DFT results

r2SCAN+U+rVV10 predicts that NaCaMnCl5 (space group C2/c) has a convex hull distance ΔE_hull of 73 meV atom⁻¹ and a ρ_calc of 2.26 g/cc.
r²SCAN predicts that VFeIrZn (space group F-43m) has a logarithmic derivative of the magnetic moment with respect to volume of 1.52 and a bulk modulus under hydrostatic loading of 199 GPa.
r²SCAN gives Co3Ni4 (101) (space group I4/mmm, No. 139) (outermost layer Ni, subsurface Co, Ni, Co, Ni and Co) a WF of 4.4 eV.
r2SCAN+rVV10 predicts that C13H15ClN2O6 (space group P2_1, No. 4) has a convex hull distance ΔE_hull of 309 meV atom⁻¹, an E_coh per atom of 4.74 eV atom⁻¹ and a ρ_calc of 1.58 g/cc.
r²SCAN predicts that Lu2Cu(SO4)2(TeO3)2 (space group P-1, No. 2) has a second-order elastic constant C24 of -2.3 GPa, a second-order elastic constant C25 of 4.0 GPa, a second-order elastic constant C26 of 17.7 GPa, a second-order elastic constant C34 of -0.6 GPa, a second-order elastic constant C35 of -6.3 GPa and a second-order elastic constant C36 of -1.4 GPa.
r2SCAN+rVV10 gives K4Y3BiSe8 (space group R-3m, No. 166) an average Bader volume per K atom of 21.3 Å³, an average Bader volume per Y atom of 15.4 Å³, an average Bader volume per Bi atom of 23.3 Å³ and an average Bader volume per Se atom of 38.5 Å³.
r2SCAN0 gives KLi2Sb (space group R-3m, No. 166) a calculated energy band gap of 2.0 eV.
r²SCAN gives Nb2Co2InBi (space group I-42d) a me* in the ab plane of 1.6 mₑ and a conduction-band effective mass along c of 1.4 mₑ.
r²SCAN predicts that MgHf2Zr3 (space group P4/mmm) has a bulk modulus of 77 GPa.
r²SCAN predicts that ZrCr5P3 (001) (space group P2_1/m, No. 11) (outermost layer Cr, subsurface Cr and P and, on the other side, outermost layer Zr, subsurface Cr) has a mean specific surface energy of 1.81 J m-2 and a mean direction-averaged surface stress (tensile positive) of -0.6 N/m.
HSE12s predicts that Au6CuPdIn2 (space group P3m1, No. 156) ((1+1) SL) has a calculated energy band gap of 0.0 eV.
r²SCAN predicts that Ca2Zn3Al4Sn (space group P-4m2, No. 115) has an E_form of -0.3 eV atom⁻¹.